Calculated properties

r²SCAN + spin-orbit coupling gives Li2CrTi2S6 (C2/m) a Cr orbital magnetic moment (spin quantization axis along [−0.31 0 1]) of -0.020 Bohr magnetons, a Ti orbital magnetic moment (spin quantization axis along [−0.31 0 1]) of -0.005 Bohr magnetons, a Cr orbital magnetic moment (spin quantization axis along b) of -0.017 Bohr magnetons and a Ti orbital magnetic moment (spin quantization axis along b) of -0.008 Bohr magnetons. r²SCAN+rVV10 shifted to the HSE06 gap predicts that BaGe2Br6 (C2/m) has a calculated E_onset − Eg of 0.01 eV, a direct-transition absorption onset at α = 10 × 10⁴ cm⁻¹ of 2.69 eV, a coefficient of direct absorption for 589 nm light of 0.00 per μm and an ideal PCE at 0.5 μm absorber thickness (direct transitions only) of 9.0 %. r²SCAN gives Mg4Y3Cu2 (C2/m) a minimum nearest-neighbour distance of 2.638 Å. HSE06 predicts that AuCN (P6mm) has an ε_inf of 5.60, a refraction index of 2.37, a birefringence δ of 0.019, a normal-incidence reflectance below the band gap of 0.165 and an αe of 7.02 Å³ per formula unit. SOGGA11 gives HgZnSSe (P2/m) an E_form of -0.23 eV per atom. r²SCAN predicts that BaLu2Te4 (Pnma) has a static dielectric constant of 15.2. HSE06 gives C12H8Br2N2O2 (P21/c) a calculated min. direct gap of 3.01 eV and a calculated Eg^SOC of 3.00 eV. r²SCAN+U gives Ga8CrV7O24 (P-3m1) a mass per unit volume of 5.42 g cm⁻³ and an energy relative to competing phases of 60 meV per atom.